According to r2SCAN+rVV10, Sn2SeS (P21/m) has a layer thickness between outermost atomic planes of 2.94 Å, an interlayer distance in the bulk crystal of 5.65 Å and a shortest distance between atoms in adjacent layers of 3.29 Å.
According to r2SCAN+rVV10, PaSe2S (P21/m) has a layer thickness between outermost atomic planes of 6.01 Å, an interlayer distance in the bulk crystal of 9.08 Å and a shortest distance between atoms in adjacent layers of 3.91 Å.
According to r2SCAN+rVV10, C6H4N3NaO3S (P21/c, no. 14) has a layer thickness between outermost atomic planes of 16.00 Å, an interlayer distance in the bulk crystal of 17.64 Å and a shortest distance between atoms in adjacent layers of 2.98 Å.
According to r2SCAN+rVV10, KB5O6(OH)4·2H2O (Aea2, no. 41) has a layer thickness between outermost atomic planes of 5.62 Å, an interlayer distance in the bulk crystal of 5.54 Å and a shortest distance between atoms in adjacent layers of 1.67 Å.